Calculated properties

r²SCAN+rVV10 gives Pm-3m Ca3PN(100) on Pm-3m BaSnO3(100) an ideal work of separation (W_sep) of 2.33 J m⁻², a minimum interfacial distance of 2.00 Å and a dipole-induced potential shift at the interface of -0.98 eV.